{"compound": "InAl2NAs2", "space_group": "No. 119", "system": "ε_biax = +3% in the (001) plane", "method": "r²SCAN", "perpendicular strain ε_⊥ along the (001) normal [%]": -3.715}